Calculated properties

When SnAuRhNi (F-43m) is calculated with r2SCAN, the volume of the unit cell (16 atoms) is 245.9 Å³.
We ran PBE on MnCoFe2 (R3m) (remark: doubtful) and found that its volume of the unit cell (hexagonal axes, 12 atoms) is 130.8 Å³.
We ran PBEsol on In3SbS3 (R3c) and found that its volume of the unit cell (hexagonal axes) is 1035 Å³, its number of atoms in the cell is 42 and its volume per atom is 24.64 Å³.
We ran HSE06 on Ag2TlAlS4 (I-4) and found that its volume of the unit cell (Z = 2) is 375.7 Å³.
When Cs3H3P2O6 (Cm) is calculated with r2SCAN, the volume of the unit cell is 529.5 Å³, the number of atoms in the cell is 28 and the volume per atom is 18.91 Å³.
We ran r2SCAN on Cs2Zr7Ta2C6Bi4 (P-3) and found that its volume of the unit cell is 468.3 Å³ and its number of formula units Z is 1.
When strontium hexafluorogermanate (R-3m) is calculated with HSE06, the volume of the unit cell (hexagonal axes, 24 atoms) is 305.5 Å³.
We ran r2SCAN+rVV10 on LiCuIn2Se4 (I-4) and found that its volume of the unit cell is 398.7 Å³, its number of atoms in the cell is 16 and its volume per atom is 24.92 Å³.